Simulation summary

We ran LDA on YMnNiGe₂ (I-4m2) and found that its total magnetic moment is 2.92 μB per formula unit.

We ran r²SCAN on Rb₂NiO₃ (Cmcm) and found that its total magnetic moment is 0.00 μB per formula unit.

We ran PBE+D3 on NbFeSb (F-43m) and found that its net magnetic moment is 0.00 μB per formula unit.

When NiTeO₄ (P2₁/c) is calculated with r2SCANh, the magnetic moment per formula unit is 0.00 μB.

We ran PBE on CuNi (P4/mmm) and found that its total magnetic moment is 0.49 μB per formula unit.

We ran PBE on Ni₄CoFe₄S₈ (F-43m) and found that its magnetic moment is 0.00 μB/formula unit.

When U₂RuGa₈ (P4/mmm) is calculated with mBEEF (remark: not the ground state; doubtful), the magnetic moment per formula unit is 4.40 μB.

When cubic K₂ReCl₆ is calculated with WC (remark: not the ground state), the total magnetic moment is 3.00 μB per formula unit.